First-principles data

| Compound | Space group | Method | Result |
|---|---|---|---|
| InSn | P-1 | HISS+SOC | volume of the unit cell 53.34 Å³; number of formula units Z 1 |
| Mo3Cr5 | P4/mmm | BEEF-vdW | volume of the unit cell 106.2 Å³; number of atoms in the cell 8; volume per atom 13.27 Å³ |
| orthorhombic Al3InNPAs2 | Pmm2, orthorhombic | r2SCAN | volume of the unit cell 159.3 Å³; number of atoms in the cell 8 |
| L10 AgPd | - | EAM (force field) | cell volume V (2 atoms) 31.39 Å³; volume per atom 15.70 Å³ |
| MgCd2ZnS4 | Amm2 | MACE-MPA-0 (machine-learned potential) | unit-cell volume (16 atoms) 403.3 Å³ |
| monoclinic Mg2Cd3S5 | Cm, monoclinic | r2SCAN | unit cell volume (20 atoms) 485.0 Å³ |
| rhombohedral Sn4GeSi3 | R3m, rhombohedral | GFN1-xTB (tight binding) | volume of the conventional unit cell (hexagonal axes) 667.8 Å³; number of formula units Z 3 |
| In6AlAs6Sb | R3m | r2SCAN | unit cell volume (hexagonal axes, 42 atoms) 1200 Å³ |
| CdCl2 | R-3m | r²SCAN+D4 | unit cell volume (hexagonal axes) 225.8 Å³; number of formula units Z 3; volume per atom 25.09 Å³ |
| rhombohedral K13S2 | R-3, rhombohedral | r2SCAN | conventional cell volume (hexagonal axes) 2758 Å³; number of atoms in the cell 45 |
| monoclinic Ca6Bi3IBr2 | C2/m, monoclinic | r2SCAN | volume of the conventional unit cell 817.4 Å³; number of formula units Z 2 |
| NbAuIn | P63/mmc | PBEsol | volume of the unit cell 110.0 Å³; number of formula units Z 2 |
| Zr3AgO | Cmcm | r2SCAN | unit cell volume 352.2 Å³; number of formula units Z 4; volume per atom 17.61 Å³ |
| tetragonal NiCu2Al | I4/mmm, tetragonal | r²SCAN+rVV10 | conventional cell volume (Z = 2) 92.33 Å³ |
| rhombohedral NaNbO3 | R3c, rhombohedral | r2SCAN | unit cell volume (hexagonal axes) 359.1 Å³; number of atoms in the cell 30 |
| rhombohedral Fe3Co2Al3 | R3m, rhombohedral | r2SCAN | cell volume (hexagonal axes) 277.2 Å³; number of formula units Z 3 |
| BiRhRuO6 | P2/c | r²SCAN+rVV10 | unit-cell volume 414.7 Å³; number of formula units Z 4 |
| cubic Al3InN4 | Pm-3m, cubic | PBEsol | volume of the unit cell 76.74 Å³; number of formula units Z 1 |
| K2NiF4-type Ca2GeO4 | - | PET-OMat-S (machine-learned potential) | unit cell volume (14 atoms) 169.3 Å³ |
| tetragonal CoPt2Zn | P4mm, tetragonal | LDA | unit cell volume (Z = 1) 52.22 Å³ |
| tetragonal LaBiSc2O6 | P4/mmm, tetragonal | r2SCAN | unit cell volume (Z = 1) 133.1 Å³ |
| Lu2Te3 | Fddd | r2SCAN | unit-cell volume 2664 Å³; number of formula units Z 16; volume per atom 33.30 Å³ |
| rhombohedral TeO3 | R-3c, rhombohedral | r²SCAN+rVV10 | volume of the unit cell (hexagonal axes) 272.4 Å³; number of atoms in the cell 24; volume per atom 11.35 Å³ |
| rhombohedral MgPbO3 | R3c, rhombohedral | PBE | unit cell volume (hexagonal axes) 376.6 Å³; number of formula units Z 6 |